DFT (r2SCAN) run on monoclinic BaSr5S2Se4 (space group Cm) finished: volume of the conventional unit cell = 736.6 Å³, number of atoms in the cell = 24, volume per atom = 30.69 Å³
DFT (r2SCAN) run on TbAu2Si2 (space group I4/mmm) finished: cell volume V = 183.7 Å³, number of atoms in the cell = 10